DFT results

compound & space group & system & theory & result & measured \\
\hline
beta-manganese monoselenide & - & - & r2SCAN+rVV10 & crystal density 4.53 g/cm³; cohesive energy 3.99 eV atom⁻¹ & MnSe (Fm-3m): density = 5.45 g/cm³; MnSe (α, Fm-3m): cohesive energy = 697.9 kJ/mol (0 K, mass spectrometry) \\
rhombohedral Ir$_3$TiBa$_4$O$_{12}$ & R$\bar{3}$m & - & r2SCAN & electronic density of states at the Fermi level N(E$_F$) 0.33 per eV per atom & - \\
cubic beryllium monoxide (BeO) & Pm$\bar{3}$n & at 15 gigapascals & PBEsol & minimum optical phonon frequency ω$_{min}$ at the Γ point (imaginary modes negative) 301.2 cm^-1; directionally averaged lattice thermal conductivity κ$_L$ at room temperature 72.19 W/m·K; mean κ$_{lat}$ of the monoisotopic crystal at room temperature 72.38 W/m·K & BeO (P63mc) at ambient pressure: thermal conductivity = 272 W/(m K) (300 K, 99.5% BeO) \\
tetragonal ScGeMoO$_6$ & P4$_2$nm & calculated at 600 K & r2SCAN+U & cutoff frequency for 50% of the phonon heat transport in 100 nm grains 115 cm^-1; cutoff frequency for 90% of the phonon heat transport in 100 nm grains 293 cm^-1 & - \\
cubic Co$_5$Zr & F$\bar{4}$3m & Cu replacing Co (Cu$_{Co}$) (16-fold site), 1 out of 20 & PBEsol & density of states within about 0.4 eV of the Fermi energy 1.347 states/eV per atom; spin polarization near the Fermi level -65.22 %; cell spin magnetic moment 23.65 Bohr magnetons; largest atomic spin magnetic moment 1.655 Bohr magnetons & - \\
monoclinic C$_{17}$H$_{19}$ClN$_2$O$_3$ & C2 & - & r2SCAN+rVV10 & formation enthalpy -0.20 eV atom⁻¹ & - \\
orthorhombic TaTiLaO$_6$ & Pna2$_1$ & - & r2SCAN & ε(0) 72.3 & TaTiLaO6 (phase not stated): static permittivity = 24.4 (ceramic, microwave frequency) \\
orthorhombic Mg$_2$Pb$_3$Se$_2$Te$_3$ & Imm2 & - & r2SCAN+rVV10 & formation enthalpy -0.75 eV atom⁻¹ & - \\
β-InSe & P63/mmc & - & r2SCAN+rVV10 & lattice thermal conductivity along the a axis at room temperature from the Boltzmann transport equation with r2SCAN 11.90 W/m·K; b-axis lattice thermal conductivity at room temperature from the Boltzmann transport equation with r2SCAN 11.90 W/m·K; phonon thermal conductivity along the c axis at room temperature from r2SCAN Boltzmann transport calculations 1.66 W/m·K; phonon mean free path at which the normalized cumulative κ$_L$ reaches 0.5 (BTE with r2SCAN, T = 300 K) 100.9 nm; direction-averaged phonon thermal conductivity of the isotopically pure crystal at room temperature from the Boltzmann transport equation with r2SCAN 8.66 W/m·K; Γ$_{4ph}$/Γ$_{total}$ of heat-carrying phonons at room temperature (r2SCAN, BTE) 17.0 % & InSe (γ, R3m): thermal conductivity = 10.42 W/(m K) (in the basal plane), thermal conductivity = 0.76 W/(m K) (along c) \\
rhombohedral Sn$_4$AuCo$_2$ & R$\bar{3}$m & - & r2SCAN & elastic stiffness constant C$_{11}$ 168 GPa; elastic stiffness constant C$_{12}$ 86.9 GPa; elastic stiffness constant C$_{13}$ 74.9 GPa; elastic stiffness constant C$_{33}$ 200 GPa; elastic stiffness constant C$_{44}$ 55.5 GPa; elastic stiffness constant C$_{14}$ -9.0 GPa & - \\
orthorhombic bismuth orthoniobate (BiNbO$_4$) & Pbcn & - & r2SCAN+rVV10 & formation enthalpy -2.33 eV atom⁻¹ & - \\
CsCl-type IrSc & - & - & r2SCAN+rVV10 & magnetization M 0.00 μ_B/atom & - \\
orthorhombic AuGeTe & Pmn2$_1$ & - & LDA & modulus of elasticity in shear 13 GPa; Young's modulus of elasticity 35 GPa & - \\
monoclinic GaBaSbO$_5$(10$\bar{2}$) surface & C2/c & terminated by 2 O, with BaGaSbO beneath, from the bulk band edges & r2SCAN & CBM depth below vacuum 3.44 eV & - \\
Co (0001) on anti-CdI2-type Ta$_2$C (0001) & - & - & r2SCAN+rVV10 & interfacial separation 2.23 Å & - \\
IrF$_3$ (10$\bar{1}$4)/AlAs (110) interface & - & - & r2SCAN+rVV10 with HSE06 band edges & VBO (IrF$_3$ relative to AlAs) -0.07 eV; CBO (IrF$_3$ relative to AlAs) 1.18 eV & - \\